Computed values

1. NbPd6Cu (space group P4/mmm): r²SCAN bulk modulus K 193 GPa
2. orthorhombic Pd$_{3}$S (space group Cmcm, No. 63), cadmium at the palladium position (10-fold site), substituted fraction x = 1/24: r²SCAN length of lattice vector a 7.317 Å, lattice parameter b 5.384 Å, c-axis lattice parameter 6.504 Å, doped-site bond distance d$_{avg}$, averaged over the 2 nearest neighbours 2.594 Å, atomic volume change ΔΩ/Ω$_{0}$ 1.499 %
3. cubic Au$_{3}$MnTe$_{4}$ (space group P$\bar{4}$3m, No. 215): r2SCAN+rVV10 G-modulus 14.2 GPa, modulus of elasticity 37.9 GPa, Poisson coefficient 0.33, D$_{calc}$ 9.05 g/cm^3, K 37.6 GPa, elastic anisotropy index Aᵁ 0.28
4. monoclinic vanadium trioxide (V$_{2}$O$_{3}$) (space group P2$_{1}$/c, No. 14): r2SCAN+U E_above_hull 99 meV per atom, D$_{calc}$ 4.46 g/cm^3; vs measured: V2O3 (rhombohedral, R-3c): density 4.82 g/cm³
5. monoclinic Y$_{6}$C$_{3}$Te$_{2}$ (space group C2/m, No. 12): r²SCAN spin contribution to the total magnetic moment with SOC 1.27 μB per formula unit
6. tetragonal AuAg$_{4}$Y$_{5}$ (space group P4/mmm, No. 123): r²SCAN L* 70, a* 7, color parameter b* 10, C* 13
7. GdCo5P3 (space group Pnma): r²SCAN principal component of the electric field gradient at the gadolinium site -3.20 ×10²¹ V/m², Gd quadrupolar asymmetry parameter η$_{Q}$ 0.86, magnitude of the Gd quadrupole coupling constant 98.2 MHz, position of the highest-frequency peak in the gadolinium NQR spectrum 54.8 MHz
8. trigonal Pd$_{7}$Fe$_{2}$ (space group P$\bar{3}$1m, No. 162), same cell size and shape as Fe$_{2}$Ni$_{7}$: OFR2 density of states N(E) averaged over approximately E$_{F}$ ± 0.2 eV 0.852 states/eV per atom, spin polarisation of the electronic states near the Fermi level -19.34 %, largest local spin magnetic moment μ$_{spin}$ 2.710 Bohr magnetons
9. Be2SnSiAs4 (space group I-4), Ge on As's site: r2SCAN, against HSE06's band edges deepest defect energy level (above the VBM or below the CBM, whichever is closer) 0.26 eV, E$_{A}$ − E$_{V}$ of the dopant 0.26 eV
10. (01$\bar{1}$2) trigonal Y$_{2}$TeS$_{2}$ surface (space group P$\bar{3}$m1, No. 164): r2SCAN+rVV10 surface energy 0.67 J m⁻²
11. elemental silicon (Si), nitrogen-indium pair (N$_{\mathrm{Si}}$–In$_{\mathrm{Si}}$): HSE total magnetic moment in charge state 0 0 Bohr magnetons
12. tetragonal Y$_{2}$AsP (space group P4/mmm, No. 123): r²SCAN atomic volume 23.8 A^3/atom
13. rhombohedral Sr$_{2}$OCN$_{2}$ (space group R$\bar{3}$m, No. 166): r²SCAN specific heat c$_{v}$ at 298 K 0.496 J/g·K
14. NaAg3Cl3Br (space group P4/mmm): PET-MAD-S 1.6 (machine-learned potential) ΔE$_{f}$ -0.97 eV per atom
15. orthorhombic Ga$_{2}$Ca$_{5}$N$_{4}$ (space group Cmce, No. 64): r²SCAN ΔE$_{f}$ -0.94 eV per atom
16. Ga8FeEr2 (space group P4/mmm, #123): r²SCAN bulk modulus K 81 GPa
17. rhombohedral Tl$_{2}$PbSe$_{2}$O$_{8}$ (space group R$\bar{3}$m, No. 166): r²SCAN lowest zone-center optical phonon frequency (negative if imaginary) -28.42 cm-1, mean electronic dielectric constant ε$_{∞}$ 3.895, polarization-averaged long-wavelength refractive index 1.974, birefringence Δn (n$_{e}$ − n$_{o}$) -0.005
18. MnHf8Te6 (space group Pmmn): r²SCAN (remark: the magnetic order is undecided) largest atomic magnetic moment 2.87 Bohr magnetons, magnetisation μ$_{0M}$ 0.00 T, unsigned degree of spin polarisation at E$_{F}$ 0.00 %, energy advantage of parallel spin alignment over the best alternative arrangement -2 meV per magnetic atom
19. triclinic V$_{2}$LuO$_{6}$ (space group P$\bar{1}$, No. 2): r2SCAN+U elastic stiffness C24 21.7 GPa, elastic stiffness C25 6.0 GPa, elastic stiffness C26 -27.4 GPa, elastic stiffness C34 1.8 GPa, elastic stiffness C35 17.9 GPa, elastic stiffness C36 -14.7 GPa
20. tetragonal Ga$_{2}$Pd$_{9}$Fe (space group P4/mmm, No. 123): r²SCAN orbital-resolved DOS at E$_{F}$ for Fe 3d (eV⁻¹ per Fe atom) 0.44, orbital-resolved DOS at E$_{F}$ for Pd 4d (eV⁻¹ per Pd atom) 0.72, orbital-resolved DOS at E$_{F}$ for Ga 4s (eV⁻¹ per Ga atom) 0.15, orbital-resolved DOS at E$_{F}$ for Ga 4p (eV⁻¹ per Ga atom) 0.14
21. monoclinic Nb$_{3}$TaAsP$_{3}$ (space group Cm, No. 8): GGA-PBEsol bulk modulus K 200 GPa
22. rhombohedral TiScN$_{2}$ (space group R$\bar{3}$m, No. 166): r²SCAN phonon cut-off frequency ν$_{max}$ 638 cm-1, average phonon frequency 395 cm-1, Debye temperature from the first moment of the phonon density of states 758 K, largest gap in the phonon spectrum 40 cm-1, ZPE 73.5 meV per atom, specific heat c$_{v}$ at 298 K 0.607 J/g·K
23. Bi2(SeO3)3 (space group P21/c), interstitial Bi, in the growth that favours it most: r2SCAN with HSE06 band edges (remark: further charges may be stable) defect formation energy of the +3 charge state for E$_{F}$ at the valence band edge -4.08 eV, defect formation energy of the +2 charge state for E$_{F}$ at the valence band edge -1.21 eV, defect formation energy of the +1 charge state for E$_{F}$ at the valence band edge 1.10 eV, defect formation energy of the 0 charge state for E$_{F}$ at the valence band edge 4.19 eV, defect formation energy of the -1 charge state for E$_{F}$ at the valence band edge 6.55 eV, defect formation energy of the -2 charge state for E$_{F}$ at the valence band edge 10.22 eV
24. tetragonal Nb$_{4}$TiSi$_{2}$Sb (space group I4/mcm, No. 140): r²SCAN net magnetic moment μ 0.00 Bohr magnetons per atom